First-principles data

crystal & symmetry & case & functional & result \\
\hline
Cu2SnBi & P-6m2 & (11-20) surface, 4.2 Å film & PET-OMat-S (machine-learned potential) & surface energy 0.6 J/m² \\
CuMg$_{2}$O$_{3}$ & C2/m, no. 12 & - & r2SCAN & density 4.72 g/cm³; energy above competing phases 59 meV/atom; cohesive energy 4.82 eV/atom \\
KSbBr2F2 & P2/c & - & r²SCAN+rVV10 & energy of formation -1.9 eV per atom \\
PdCo$_{2}$Si$_{6}$ & P$\bar{3}$m1, no. 164 & (10$\bar{1}$1) face, 9.3 Å thin film & PBE & work function 5.0 eV \\
LiTiPd2 & Fm-3m & - & r2SCAN & density 7.73 g/cm³; energy above competing phases 25 meV/atom; cohesive energy 4.13 eV/atom; states at Fermi level 0.77 per eV per atom \\
TaMoB$_{4}$ & P6/mmm, no. 191 & - & r2SCAN & energy of formation -0.5 eV per atom \\
Pa14Ni8Cu42Al & P-6 & - & r2SCAN & energy of formation -0.1 eV per atom \\
Y$_{3}$Sc$_{6}$Tl$_{2}$PbC$_{3}$ & C2/m, no. 12 & - & r2SCAN & density 6.44 g/cm³; energy above competing phases 18 meV/atom; states at Fermi level 0.32 per eV per atom \\